compound  symmetry  case  functional  remark  result
ordered BeSe0.75S0.25  I4mm  -  DFT-r2SCAN  -  electron effective mass 0.46 mₑ
RhLaBN  P4/nmm  -  DFT-r2SCAN  -  bulk elastic modulus 174 GPa
PbAlNi  F-43m  -  WC  -  density of electronic states g(E) within roughly 0.2 eV on either side of the Fermi level 0.365 states/eV per atom; Fermi-surface average of vF 8.888 10⁵ m/s; modulus of rigidity (Hill average) 36.47 GPa; Young's modulus (Voigt–Reuss–Hill average) 96.84 GPa; elastic stiffness coefficient c11 154.8 GPa; elastic stiffness coefficient c12 63.15 GPa
V2ULi3S6  C2/m  -  DFT-r2SCAN  -  U magnetic moment 1.76 μ_B; V magnetic moment 2.20 μ_B
R-3 zinc metatitanate (10-14)/Fm-3m hafnium oxide (110)  -  -  r²SCAN+rVV10 with HSE06 band edges  -  Ev(film) - Ev(substrate) -0.74 eV; Ec(film) - Ec(substrate) -1.41 eV
Hf4AlC2Se  P-6m2  -  PET-OMAD-S (machine-learned potential)  -  modulus of rigidity (Hill average) 100.6 GPa; Young's modulus (Voigt–Reuss–Hill average) 244.2 GPa; elastic stiffness coefficient c11 270.1 GPa; elastic stiffness coefficient c12 74.78 GPa; elastic stiffness coefficient c13 84.73 GPa; elastic stiffness coefficient c33 250.7 GPa
NaMgMnBr5  C2/c  -  r²SCAN+U+rVV10 shifted to the HSE06 gap  -  refractive index na at 589 nm 1.82; n (E ∥ b, λ = 589 nm) 1.84; n(589 nm, E ⊥ ab) 1.85
C14H16CoN6O4S2  P-1  -  r²SCAN+rVV10  -  elastic stiffness C24 -1.3 GPa; elastic stiffness C25 2.1 GPa; elastic stiffness C26 -1.6 GPa; elastic stiffness C34 4.2 GPa; elastic stiffness C35 -0.5 GPa; elastic stiffness C36 2.8 GPa
Hf3NiGe2  Pnma  -  DFT-HSE06  doubtful: it includes the strain energy of another functional's geometry  formation energy -0.73 eV/atom
GaRh6Ni2  C2/c  -  DFT-r2SCAN  -  saturation magnetic polarisation Js 0.41 T; DOS spin polarization at EF -7 %
Nb4Ti2C3S3  C2/c  -  DFT-r2SCAN  -  elastic stiffness C46 0.3 GPa
β-Ga2O3  C2/m  complex of Hf on the Ga site and Al on the Ga site (HfGa–AlGa)  DFT-HSE06  -  net spin moment at charge +1 0 μ_B
Xe  Im-3m  under 1 GPa  rVV10  -  median optical excitation energy 9.416 eV
Cs2TlGa3F12  R-3m  -  r²SCAN + SOC  -  spin-splitting energy ΔE (VB) 0.00 meV; coefficient α of the SOC-induced valence-band spin splitting 0.00 eV Å; conduction-electron spin splitting 0.00 meV; spin-splitting parameter α of the conduction band 0.00 eV Å
Al4Sb3As  P21  -  DFT-r2SCAN  -  ω_max(Γ) of the simulation cell 333.5 cm-1; ΔE_mix vs. Pa-3 AlAs and Pa-3 AlSb 20.06 meV per atom
Y4GaSbTe2  P2/m  -  r²SCAN+rVV10  -  imaginary dielectric function ε2 (interband only) at 0.5 eV 32; imaginary dielectric function ε2 (interband only) at 0.75 eV 22; imaginary dielectric function ε2 (interband only) at 1 eV 16; imaginary dielectric function ε2 (interband only) at 1.25 eV 13; imaginary dielectric function ε2 (interband only) at 1.5 eV 11; imaginary dielectric function ε2 (interband only) at 2 eV 8.0
ZrVO4  P2/c  Zr 3d core level, reference: zirconium, in space group 194  DFT-r2SCAN  -  EB measured from E_VBM 181.42 eV; core-level shift 2.62 eV; initial-state contribution to the core-level shift 0.90 eV; final-state contribution to the core-level shift 1.72 eV
P-3m1 Nd2O2Se(0001) on P-3m1 La2O3(0001)  -  -  r²SCAN+rVV10  -  interfacial work of separation 2.10 J/m^2; minimum atom–atom distance between film and substrate 2.40 angstrom; interfacial dipole 0.409 eV
Kr  Fm-3m  -  PET-MAD-S 1.6+D3(BJ) (machine-learned potential)  -  elastic stiffness coefficient c11 1.28 GPa; elastic stiffness coefficient c12 2.10 GPa; elastic stiffness coefficient c44 1.58 GPa
Pu3CSb  Pm-3m  -  DFT-r2SCAN  -  N(EF) with SOC 1.07 per eV per atom
Co2Fe  C2/m  -  DFT-r2SCAN  -  volume scaling exponent of the magnetic moment 0.40; bulk modulus under hydrostatic loading 201 GPa
Pm-3m Pd3Sn(111) on top of P63mc aluminum nitride (11-20)  -  -  r²SCAN+rVV10  this method failed a lab check: work of separation  interfacial work of separation 1.78 J/m^2
Ag2BiF5  Pnma  -  DFT-HSE06  -  theoretical Eg^dir 4.55 eV; theoretical band-gap energy (incl. SOC) 4.06 eV; theoretical smallest direct gap including spin–orbit coupling (SOC) 4.06 eV
hexagonal BaBr2  -  mobile electrons  r²SCAN + SOC  -  900 K Seebeck coefficient when doped to 1e+18 carriers per cubic centimeter -566 μV K⁻¹; 900 K Seebeck coefficient when doped to 1e+19 carriers per cubic centimeter -369 μV K⁻¹; 900 K Seebeck coefficient when doped to 1e+20 carriers per cubic centimeter -183 μV K⁻¹
CaMg(AsO4)F  C2/c  As vacancy, in the growth that favours it most  r²SCAN with HSE06 band edges  -  ΔEf(q = +3) with the Fermi energy at the VBM 0.61 eV; ΔEf(q = +2) with the Fermi energy at the VBM 1.05 eV; ΔEf(q = +1) with the Fermi energy at the VBM 3.23 eV; ΔEf(q = 0) with the Fermi energy at the VBM 6.22 eV; ΔEf(q = -1) with the Fermi energy at the VBM 9.82 eV; ΔEf(q = -2) with the Fermi energy at the VBM 13.86 eV
NiNaRb2F6  Fm-3m  Pt on the Ni site (PtNi), substitution level 1/4  vdW-DF  -  density of electronic states g(E) within roughly 0.4 eV on either side of the Fermi level 0.352 states/eV per atom; spin polarisation near the Fermi level 15.46 %; net μ_spin per cell 4.345 μ_B; largest on-site spin moment 1.173 μ_B
CoTa4P  I422  As on the P site (AsP), substitution level 1/4  DFT-HSE06  -  density of electronic states g(E) within roughly 0.4 eV on either side of the Fermi level 0.352 states/eV per atom
TiNbAlC  P-3m1  -  DFT-PBEsol  -  volume 14.0 Å^3/atom
Bi2Ni2CoS2  C2/m  -  DFT-r2SCAN  -  average atomic basin volume of cobalt from Bader analysis 12.1 Å^3; average atomic basin volume of nickel from Bader analysis 12.3 Å^3; average atomic basin volume of bismuth from Bader analysis 24.8 Å^3; average atomic basin volume of sulfur from Bader analysis 20.9 Å^3
pyrite PdSe2  -  -  DFT-PBEsol  -  lowest Γ-point phonon frequency excluding acoustic modes (imaginary reported as negative) 63.07 cm-1
ordered Hf0.25Zr0.75O2  I-42m  -  DFT-r2SCAN  -  conduction band edge slope dE_c/dT at room temperature with fixed lattice parameters -0.06 meV/K; CBM ZPR (fixed lattice) -174 meV; electron–phonon renormalisation of the conduction band minimum at room temperature with fixed lattice parameters -174 meV
Cu2ZnSnSe3S  P1  electrons  r²SCAN + SOC  The undoped crystal's own electrons and holes change the coefficient by 10 μV/K or more up to 10¹⁸ per cm³ at 600 K and up to 10¹⁹ at 900 K, and the second set's often at heavier doping and lower temperature too. Those values hang on the gap, and on giving electrons and holes the same relaxation time. r2SCAN usually makes a gap too narrow. HSE06 gives these bands a gap of 0.86 eV  maximum PF/τ at room temperature with a Seebeck coefficient of at least 100 μV/K in magnitude 0.84 ×10¹⁰ W/(m K² s); maximum PF/τ at 600 K with a Seebeck coefficient of at least 100 μV/K in magnitude 12 ×10¹⁰ W/(m K² s)